{"formula": "zinc-blende CdSe", "sg": "F-43m", "xc": "DFT-PBE", "energy relative to the wurtzite structure [meV/atom]": -1.10}